Formula  Symmetry  Functional  Result
bcc Fe  -  GGA-PBE  volume of the unit cell (2 atoms) 22.63 Å³
Al₂NiSr  Cmcm  r2SCAN+rVV10  volume of the unit cell 329.9 Å³; number of formula units Z 4
Al₄CoRu  R-3m  GGA-PBE  volume of the unit cell (hexagonal axes) 287.1 Å³; number of atoms in the cell 18; volume per atom 15.95 Å³
MnFe₃B₂  Fmm2  HSE  volume of the unit cell 234.2 Å³; number of atoms in the cell 24
MgRuAlB6  Pbam  r2SCAN+rVV10  volume of the unit cell 324.0 Å³; number of atoms in the cell 36
PdPtSi₂  Pm  PET-OMat-S (machine-learned potential)  volume of the unit cell 243.4 Å³; number of formula units Z 4
WMoV₂O₁₀  P-4  GGA-PBEsol  volume of the unit cell 192.3 Å³; number of formula units Z 1
Ga₂InTi₉N₃  P-3m1  r²SCAN  volume of the unit cell (Z = 1) 211.1 Å³
FeBiO3  Pm-3m  PET-OMat-S (machine-learned potential)  volume of the unit cell (Z = 1) 61.05 Å³; volume per atom 12.21 Å³
ErPS  Pnma  r²SCAN  volume of the unit cell (24 atoms) 463.4 Å³; volume per atom 19.31 Å³
AgNCO  P21/m  rev-vdW-DF2  volume of the unit cell 119.6 Å³; number of formula units Z 2
nickeline (NiAs)  P63/mmc  r²SCAN  volume of the unit cell 56.36 Å³; number of formula units Z 2
AlNi₃Ca₂  R-3m  r²SCAN  volume of the unit cell (hexagonal axes, 18 atoms) 293.6 Å³; volume per atom 16.31 Å³
AlAuSe₂  P3m1  GGA-PBE  volume of the unit cell (4 atoms) 105.0 Å³
CeSiBO₅  P3₁  r2SCAN+rVV10  volume of the unit cell (24 atoms) 270.0 Å³
MgSiF₆  Fm-3m  N12  volume of the unit cell (32 atoms) 383.7 Å³
PbFe₄Si₃  R3  DFT-LDA  volume of the unit cell (hexagonal axes) 294.4 Å³; number of formula units Z 3
HfO2  Pa-3  PET-OMAD-S (machine-learned potential)  volume of the unit cell 135.0 Å³; number of formula units Z 4
Al₈Se₅S₃  Pm  PET-OMat-S+D3(BJ) (machine-learned potential)  volume of the unit cell 375.4 Å³; number of formula units Z 1
InSiS3  P-31m  optB86b-vdW  volume of the unit cell (Z = 2) 218.7 Å³; volume per atom 21.87 Å³
AlGa₂In₂As₅  C2  GGA-PBEsol  volume of the unit cell 993.0 Å³; number of atoms in the cell 40
Ag₄SrPSb  R3m  GGA-PBE  volume of the unit cell (hexagonal axes) 468.4 Å³; number of atoms in the cell 21; volume per atom 22.31 Å³
BiGeSe₄  P2/c  r2SCAN+rVV10  volume of the unit cell (24 atoms) 684.2 Å³
InPt₃Ge₅  Imm2  r²SCAN  volume of the unit cell (18 atoms) 336.4 Å³
GaInSe₂  I222  GGA-PBEsol  volume of the unit cell 390.9 Å³; number of formula units Z 4
Hf₂Sc₄N₅  C2/m  r²SCAN  volume of the unit cell (22 atoms) 276.8 Å³
Ru4B  P63/mmc  r²SCAN  volume of the unit cell 122.1 Å³; number of atoms in the cell 10; volume per atom 12.21 Å³
B2 CuSc  -  GGA-PBE  volume of the unit cell 34.68 Å³; number of atoms in the cell 2
B11 TiAg  P4/nmm  PET-MAD-S 1.6 (machine-learned potential)  volume of the unit cell (Z = 2) 68.91 Å³
HfPdGa  P-6m2  r2SCAN+SOC  volume of the unit cell 50.69 Å³; number of atoms in the cell 3
Heusler GaCo₂Fe  -  BEEF-vdW  volume of the unit cell (16 atoms) 188.5 Å³; volume per atom 11.78 Å³
SnHg₂SiP₄  I-4  GGA-PBEsol  volume of the unit cell 365.9 Å³; number of formula units Z 2